Calculated properties

Tl$_2$HfBr$_2$I$_4$ (space group C2/m, monoclinic) was studied in r2SCAN (remark: without LO-TO splitting), where its highest phonon wavenumber at q = 0 (without LO–TO splitting) equals 199 1/cm.

MgScS2 (space group R-3m) was studied in PBEsol (remark: without LO-TO splitting), where its highest phonon wavenumber at q = 0 (without LO–TO splitting) equals 309 1/cm.

SrCuScSe3 (space group P21/m) was studied in r2SCAN (remark: without LO-TO splitting), where its highest phonon wavenumber at q = 0 (without LO–TO splitting) equals 264 1/cm.

Within LDA, PtZn3 (space group Pmm2) (remark: without LO-TO splitting) is found to have a highest phonon wavenumber at q = 0 (without LO–TO splitting) of 250 1/cm.

YGaTe3 (space group Ama2) was studied in r2SCAN+rVV10 (remark: has imaginary modes; without LO-TO splitting), where its highest phonon wavenumber at q = 0 (without LO–TO splitting) equals 223 1/cm.

Within PBEsol, Zn$_3$Ga$_2$Se$_6$ (zinc gallium selenide) (space group R3, rhombohedral) (under uniaxial strain of +2% in the [0001] direction) (remark: without LO-TO splitting) is found to have a highest phonon wavenumber at q = 0 (without LO–TO splitting) of 247 1/cm.

Within rVV10, C$_6$H$_{12}$N$_2$S$_4$ (space group P$\bar{1}$, triclinic) (at a pressure of 2 GPa) (remark: without LO-TO splitting) is found to have a highest phonon wavenumber at q = 0 (without LO–TO splitting) of 3133 1/cm.

Within r2SCAN, Ba$_2$In$_3$Ge (barium indium germanide) (space group R$\bar{3}$m, rhombohedral) (remark: without LO-TO splitting) is found to have a highest phonon wavenumber at q = 0 (without LO–TO splitting) of 151 1/cm.

Zn$_3$BeTe$_4$ (zinc beryllium telluride) (space group P$\bar{4}$3m, cubic) was studied in r2SCAN+rVV10 (remark: without LO-TO splitting), where its highest phonon wavenumber at q = 0 (without LO–TO splitting) equals 420 1/cm.

Within LDA, Ca4AsSbO (space group I4mm) (+1.6% biaxial strain in the (100) plane) (remark: without LO-TO splitting) is found to have a highest phonon wavenumber at q = 0 (without LO–TO splitting) of 414 1/cm.

NaMg$_2$AlSe$_4$ (sodium magnesium aluminum selenide) (space group I$\bar{4}$2m, tetragonal) was studied in r2SCAN (remark: without LO-TO splitting), where its highest phonon wavenumber at q = 0 (without LO–TO splitting) equals 361 1/cm.

Ag$_2$BiAsSe$_4$ (space group Imma, orthorhombic) was studied in r2SCAN (remark: has imaginary modes; without LO-TO splitting), where its highest phonon wavenumber at q = 0 (without LO–TO splitting) equals 173 1/cm.

Within PET-OMat-S (machine-learned potential), FeVAs2O8F2 (space group #2) (remark: without LO-TO splitting) is found to have a highest phonon wavenumber at q = 0 (without LO–TO splitting) of 891 1/cm.

intermetallic Cs$_2$PtBi$_2$ (space group Cmcm, orthorhombic) was studied in MACE-MPA-0 (machine-learned potential) (remark: without LO-TO splitting), where its highest phonon wavenumber at q = 0 (without LO–TO splitting) equals 154 1/cm.

Na$_2$TiO$_3$ (sodium titanium oxide) (space group C2/c, monoclinic) was studied in r2SCAN (remark: without LO-TO splitting), where its highest phonon wavenumber at q = 0 (without LO–TO splitting) equals 797 1/cm.

Sc3Co4Hg (space group R-3m) was studied in SevenNet-0 (machine-learned potential) (remark: without LO-TO splitting), where its highest phonon wavenumber at q = 0 (without LO–TO splitting) equals 233 1/cm.